r2SCAN meta-GGA gives the (110) facet of AgScZn2 (F-43m, #216) (6.8 Å film) an average distance from each atom to its closest neighbor of 2.714 Å, a film thickness t from the outermost nuclear positions of 4.944 Å and a smallest interatomic separation of 2.680 Å.
HSE06 hybrid DFT predicts that Al2O4Zn spinel (Fd-3m, #227) (+1% uniaxial strain along [110], other dimensions held) has an average distance from each atom to its closest neighbor of 1.921 Å, a minimum distance from O to its nearest neighbors of 1.914 Å and a first-shell O bond distance (max.) of 1.964 Å.
DFT (PBEsol) predicts that Fe2MoPt3 (P4/mmm, #123) (-2.4% biaxial strain in the (001) plane, other dimensions held) has an average distance from each atom to its closest neighbor of 2.627 Å, a minimum distance from Fe to its nearest neighbors of 2.617 Å and a first-shell Fe bond distance (max.) of 2.645 Å.
HSE06 hybrid DFT predicts that the (001) facet of O5Sc2Sr2 (C2/m, #12) (11.1 Å film) has an average distance from each atom to its closest neighbor of 2.077 Å, a film thickness t from the outermost nuclear positions of 9.920 Å and a smallest interatomic separation of 1.831 Å.
r2SCAN meta-GGA predicts that the (0001) surface of Ba3MnN3 (P63/m) (5.4 Å film) has an average distance from each atom to its closest neighbor of 2.114 Å, a film thickness t from the outermost nuclear positions of 2.948 Å and a smallest interatomic separation of 1.673 Å.
r2SCAN meta-GGA predicts that HgO8Pd4 (R-3m, #166) (on the lattice of Pd4ZnO8) has an average distance from each atom to its closest neighbor of 2.053 Å and an average distance from the Hg site to its 6 nearest neighbors of 2.299 Å.
DFT (PBEsol) gives Co3Fe4Mn (Pmmm, #47) (on the lattice of Fe4Pt3Mn) an average distance from each atom to its closest neighbor of 2.602 Å and an average distance from the Co site to its 12 nearest neighbors of 2.640 Å.
DFT (PBEsol) predicts that CuInSe2 (R3m, #160) (on the lattice of CuInS2) has an average distance from each atom to its closest neighbor of 2.344 Å and an average distance from the Se site to its 4 nearest neighbors of 2.417 Å.
HSE06 hybrid DFT predicts that altaite (PbTe) (+3.6% shear strain between [110] and [001]) has an average distance from each atom to its closest neighbor of 3.259 Å, a minimum distance from Pb to its nearest neighbors of 3.259 Å and a first-shell Pb bond distance (max.) of 3.259 Å.
DFT (PBEsol) predicts that Li3Zn (I4/mmm, #139) (on the lattice of ZnAl3) has an average distance from each atom to its closest neighbor of 2.799 Å and an average distance from the Li site to its 12 nearest neighbors of 2.817 Å.
DFT (PBEsol) predicts that Bi-IV (-2.25% biaxial strain in the (010) plane, other dimensions held) has an average distance from each atom to its closest neighbor of 3.275 Å, a minimum distance from Bi to its nearest neighbors of 3.232 Å and a first-shell Bi bond distance (max.) of 3.602 Å.
r2SCAN meta-GGA predicts that the (001) facet of NbNi4P2 (P42/mnm, #136) (8.8 Å film) has an average distance from each atom to its closest neighbor of 2.257 Å, a film thickness t from the outermost nuclear positions of 7.158 Å and a smallest interatomic separation of 2.179 Å.